compound; symmetry; theory; result
La2CuTi3O10; #119; r2SCAN meta-GGA; "energy above hull 60 meV/atom; cohesive energy 6.55 eV/atom; density 5.59 g/cm³"
PbYF7; #4; r2SCAN meta-GGA; "energy above hull 5 meV/atom; cohesive energy 4.60 eV/atom; density 5.10 g/cm³; formation energy with spin-orbit coupling -3.112 eV/atom"
calcium zirconium hexafluoride; #67; r2SCAN meta-GGA; "energy above hull 18 meV/atom; cohesive energy 5.76 eV/atom; density 3.98 g/cm³"
NiMn(OH)2Cl2; #156; r²SCAN+U+rVV10; "energy above hull 37 meV/atom; density 3.55 g/cm³"